Calculated properties

compound, space group, functional, remark, result
orthorhombic Mg3ZnSe4, Pmn21, r2SCAN+rVV10, -, unit-cell volume (16 atoms) 402.2 Å³
rhombohedral HfAu3, R-3m, r2SCAN+rVV10, -, "conventional cell volume (hexagonal axes, 36 atoms) 650.5 Å³"
orthorhombic MgHfZrIn, Pmmm, r²SCAN, -, unit cell volume 86.13 Å³; number of atoms in the cell 4; volume per atom 21.53 Å³
tetragonal CeOsSi3, I4mm, PBEsol, -, cell volume V 172.3 Å³; number of atoms in the cell 10
B2 MgRh, -, r²SCAN, -, unit cell volume 29.52 Å³; number of formula units Z 1
rhombohedral MgBi2Te4, R-3m, r2SCAN+D3(BJ), -, "unit cell volume (hexagonal axes, 21 atoms) 680.4 Å³"
monoclinic Y2In2Sc4Al3GaN12, C2, MACE-MPA-0 (machine-learned potential), -, unit cell volume 552.8 Å³; number of formula units Z 2
tetragonal LiAgBi2ZrO4Se2, I-4m2, PBEsol, -, unit-cell volume (Z = 2) 347.0 Å³
trigonal SrPb2Te3, P-3m1, r²SCAN, -, volume of the conventional unit cell (6 atoms) 216.2 Å³
SrEuRh4As4, P4/mmm, r²SCAN, -, conventional cell volume 194.8 Å³; number of formula units Z 1
monoclinic BaSrCuO3, C2/m, MACE-MPA-0 (machine-learned potential), -, unit cell volume 389.4 Å³; number of formula units Z 4
orthorhombic NbGa2, Fddd, r²SCAN, -, unit cell volume 396.2 Å³; number of atoms in the cell 24
orthorhombic PuFeGeH2, Cmcm, r²SCAN, -, volume of the conventional unit cell (20 atoms) 241.2 Å³; volume per atom 12.06 Å³
B2 TiRu, -, r²SCAN, -, volume of the conventional unit cell 28.92 Å³; number of atoms in the cell 2; volume per atom 14.46 Å³
triclinic Rb2Cu3PuF12, P-1, r2SCAN+U, -, unit-cell volume 303.8 Å³; number of formula units Z 1
half-Heusler ScAuSn, -, r²SCAN, -, cell volume 270.7 Å³; number of formula units Z 4
Fe13In2Ga, Amm2, r²SCAN, -, cell volume V (Z = 2) 416.4 Å³; volume per atom 13.01 Å³
tetragonal Nb2MoRu9, P4/mmm, PET-OMat-S (machine-learned potential), -, volume of the conventional unit cell (12 atoms) 175.8 Å³; volume per atom 14.65 Å³
orthorhombic zinc diphosphide, Pna21, r2SCANh, -, conventional cell volume (12 atoms) 236.0 Å³; volume per atom 19.67 Å³
monoclinic ZrTiS6, Pm, r2SCAN+rVV10, -, cell volume 158.3 Å³; number of atoms in the cell 8; volume per atom 19.79 Å³
orthorhombic Sr3ZnIn, Cmcm, PET-MAD-S 1.6 (machine-learned potential), -, unit cell volume (Z = 4) 731.0 Å³
trigonal Mn2Pd3As, P-3m1, r²SCAN, -, unit cell volume (6 atoms) 91.02 Å³; volume per atom 15.17 Å³
tetragonal Sc2MnAuC, P4/mmm, LDA, not the ground state; doubtful, volume of the conventional unit cell 72.32 Å³; number of atoms in the cell 5; volume per atom 14.46 Å³
rhombohedral germanium selenide, -, rSCAN, doubtful: it relaxed to a cell whose proportions differ from the given one's by over 8%, "volume of the conventional unit cell (hexagonal axes, Z = 3) 141.2 Å³; volume per atom 23.54 Å³"